Computed values

With PBEsol, we obtain for orthorhombic CuPt5 (space group Cmmm, #65) a conventional cell volume (Z = 2) of 173.4 Å³. Calculations on rhombohedral Al2In3N5 (space group R-3m, #166) with MS1 yield a conventional cell volume (hexagonal axes) of 327.8 Å³ and a number of atoms in the cell of 30. Calculations on monoclinic TaTi2Hf3N6 (space group C2/m, #12) with r2SCAN yield a conventional cell volume (24 atoms) of 258.2 Å³ and a volume per atom of 10.76 Å³. With r2SCAN, we obtain for orthorhombic CaI2·H2O (space group Imm2, #44) a conventional cell volume (12 atoms) of 287.2 Å³. Calculations on tetragonal Cd4PtCu (space group P4/mmm, #123) with r2SCAN-L yield a conventional cell volume (6 atoms) of 129.0 Å³. Calculations on MgHg2Zn2Se5 (space group C2221) with r2SCAN yield a conventional cell volume (40 atoms) of 1042 Å³ and a volume per atom of 26.05 Å³. Calculations on Mn2Fe3PtNi4 (space group P4mm) with MACE-MPA-0 (machine-learned potential) yield a conventional cell volume (Z = 1) of 123.7 Å³. With PBEsol, we obtain for rhombohedral Al2BiLaO6 (space group R32, #155) a conventional cell volume (hexagonal axes) of 322.9 Å³, a number of atoms in the cell of 30 and a volume per atom of 10.76 Å³.